Ti₃PbO₇ (P2₁/m, monoclinic), wavelength: 193 by HSE06 hybrid DFT -> refractive index at 193 nm on HSE06's bands 2.50, birefringence at 193 nm on HSE06's bands 0.098
MoTl₃F₆ (C2/m, monoclinic), wavelength: 193 by HSE06 hybrid DFT -> refractive index at 193 nm on HSE06's bands 1.97, birefringence at 193 nm on HSE06's bands 0.542